First-principles data

* Cd3Se2S [Cc], selenium interstitial: r²SCAN+rVV10 with HSE06 band edges zero-phonon line for electron capture in charge state +1 1.23 eV, lattice relaxation energy for electron capture by the +1 charge state 0.31 eV, average vibrational quantum for electron capture by a centre of charge +1 22 meV, lower-bound Huang-Rhys factor for capture of an electron by the defect with charge +1 14.4, configuration-coordinate crossing-point barrier for electron capture by the +1 charge state 0.67 eV, PL peak position for radiative electron capture by the +1 charge state 0.92 eV
* PrInO3 [Pnma], O vacancy, site 8d at 0.2 0.56 0.69: r²SCAN with HSE06 band edges (remark: further charges may be stable) zero-phonon line (ZPL) for hole capture at q = +1 2.55 eV, lattice relaxation energy for hole capture by the +1 charge state 0.93 eV, average phonon energy for hole capture in charge state +1 42 meV, lower limit of the Huang-Rhys parameter for hole capture at q = +1 22.1, ΔE_b (classical, nonradiative hole capture, q = +1) 0.71 eV, luminescence band maximum for radiative capture of a hole by the defect with charge +1 1.62 eV
* NASICON-type BaZr4(PO4)6, barium interstitial: r²SCAN with HSE06 band edges (remark: further charges may be stable) zero-phonon line (ZPL) for hole capture at q = +1 5.51 eV, lattice relaxation energy for hole capture by the +1 charge state 0.58 eV, average phonon energy for hole capture in charge state +1 101 meV, lower limit of the Huang-Rhys parameter for hole capture at q = +1 5.7, ΔE_b (classical, nonradiative hole capture, q = +1) 10.56 eV, luminescence band maximum for radiative capture of a hole by the defect with charge +1 4.94 eV
* cubic InP [F-43m], indium-site barium: r²SCAN+rVV10 with HSE06 band edges zero-phonon line (ZPL) for hole capture at q = -1 0.80 eV, average phonon energy for hole capture in charge state -1 17 meV
* Sr2ScGaS5 [Cmc21], Mg on Sc's site: r²SCAN with HSE06 band edges zero-phonon line for electron capture in charge state 0 2.28 eV, lattice relaxation energy for electron capture by the 0 charge state 0.63 eV, average vibrational quantum for electron capture by a centre of charge 0 24 meV, lower-bound Huang-Rhys factor for capture of an electron by the defect with charge 0 26.6, configuration-coordinate crossing-point barrier for electron capture by the 0 charge state 1.09 eV, PL peak position for radiative electron capture by the 0 charge state 1.65 eV
* monoclinic HfO2 [P2_1/c], oxygen-site phosphorus, Wyckoff position 4e at (0.43, 0.17, 0.66): r²SCAN with HSE06 band edges (remark: further charges may be stable) zero-phonon line (ZPL) for hole capture at q = -1 3.23 eV, average phonon energy for hole capture in charge state -1 55 meV, luminescence band maximum for radiative capture of a hole by the defect with charge -1 2.24 eV
* CdAlSbTe [R3m], antimony-site oxygen: r²SCAN+rVV10 with HSE06 band edges zero-phonon line (ZPL) for hole capture at q = 0 1.07 eV, lattice relaxation energy for hole capture by the 0 charge state 0.59 eV, average phonon energy for hole capture in charge state 0 20 meV, lower limit of the Huang-Rhys parameter for hole capture at q = 0 28.6, ΔE_b (classical, nonradiative hole capture, q = 0) 0.10 eV, luminescence band maximum for radiative capture of a hole by the defect with charge 0 0.48 eV
* Ba2GaNbO6 [Fm-3m], niobium-site vanadium: r²SCAN with HSE06 band edges (remark: further charges may be stable) zero-phonon line (ZPL) for hole capture at q = -1 2.91 eV, lattice relaxation energy for hole capture by the -1 charge state 0.82 eV, average phonon energy for hole capture in charge state -1 71 meV, lower limit of the Huang-Rhys parameter for hole capture at q = -1 11.5, ΔE_b (classical, nonradiative hole capture, q = -1) 1.33 eV, luminescence band maximum for radiative capture of a hole by the defect with charge -1 2.09 eV